Simulation summary

compound  symmetry  system  functional  remark  result  observed
AgCuCdSiS₄  I4̄  conduction-band electrons  r2SCAN + SOC  -  highest power factor over relaxation time (300 K) 1.9 ×10¹⁰ W/(m K² s); highest power factor over relaxation time (600 K) 5.1 ×10¹⁰ W/(m K² s); highest power factor over relaxation time (900 K) 9.2 ×10¹⁰ W/(m K² s)  -
Pd₃Bi₂S₂  C2/m  -  r2SCAN + SOC  The undoped crystal's own electrons and holes change the coefficient by 10 μV/K or more up to 10²¹ per cm³ at 300 K, up to 10²¹ at 600 K and up to 10²¹ at 900 K, and the second set's often at heavier doping and lower temperature too. Those values, of which some even have their sign reversed, hang on the overlap, and on giving electrons and holes the same relaxation time. r2SCAN can close a real gap. HSE06 gives these bands no gap  undoped Seebeck coefficient (best conducting, 300 K) -4 μV/K; undoped Seebeck coefficient (best conducting, 600 K) -9 μV/K; undoped Seebeck coefficient (best conducting, 900 K) -14 μV/K; undoped Seebeck coefficient (second, 300 K) -10 μV/K; undoped Seebeck coefficient (second, 600 K) -17 μV/K; undoped Seebeck coefficient (second, 900 K) -22 μV/K  -
Ag2ZnSiSe2S2  C2  -  HSE  -  calculated band gap 2.37 eV  -
Ca₆Sb₂AsP  P2₁/c  P vacancy  HSE  further charges may be stable  transition level above valence band (+3/+2) 0.12 eV; transition level below conduction band (+3/+2) 1.57 eV; transition level above valence band (+2/+1) 0.76 eV; transition level below conduction band (+2/+1) 0.94 eV  -
ScInSnF₆  P3m1  -  HSE  -  calculated band gap 4.06 eV  -
KTaO₃/SrSnO₃ interface, strained to KTaO₃ (001)  -  -  a dielectric-dependent hybrid + SOC  -  hole barrier from the first layer into the second 0.433 eV; calculated first layer's gap 3.775 eV; calculated second layer's gap 4.530 eV  -
ZnMn2O4  I41/amd  -  r2SCAN+U  -  electron density of states mass 2.1 m_e; effective density of conduction states at 300 K 7.4e+19 per cm³; distance to the next conduction band of its spin 0.08 eV; hole mass 2.2 m_e; hole density of states mass 5.1 m_e; effective density of valence states at 300 K 2.9e+20 per cm³  -
wurtzite InN  P63mc  -  WC  -  calculated band gap 0.00 eV  band gap 0.7 eV (300 K, direct)